Calculated properties

| formula | symmetry | system | experiment | functional | result |
|---|---|---|---|---|---|
| TaCrP | P-62m, No. 189 | - | - | r²SCAN | electronic density of states N(EF) with SO coupling 0.49 per eV per atom; atomization energy per atom with SOC 5.46 eV atom⁻¹ |
| BaGd2ZnO5(112) | Pnma, No. 62 | - | - | r²SCAN | surface energy per unit area 1.1 J m-2 |
| Sr3CoIrO6(11-20) | R-3c, No. 167 | 2 Sr termination above 2 O, from the bulk band edges | - | HSE06 | valence band maximum below the vacuum level 3.2 eV |
| fcc nickel monohydride | - | - | formation enthalpy = -4.4 kJ/mol | r²SCAN | ΔHf 0.0 eV atom⁻¹ |
| LaScIr4 | F-43m, No. 216 | - | - | r²SCAN | shear modulus μ 61.3 GPa; Young's modulus 167 GPa; Poisson's coefficient ν 0.36; theoretical density 14.7 g/cc; bulk modulus 205 GPa; elastic anisotropy index Aᵁ 0.56 |
| Ni5Ge | C2/m, No. 12 | - | - | r2SCAN + spin-orbit coupling | μ₀M_spin 0.33 T |
| La2Ru3Ge | R-3m, No. 166 | - | - | r²SCAN | CIELAB lightness 79; CIELAB a* 2; CIELAB b* 3; CIELAB chroma 4 |
| Y5ScIn6 | Immm, No. 71 | - | - | r²SCAN | interband ε2 at 3 eV 12; interband ε2 at 5 eV 6.2 |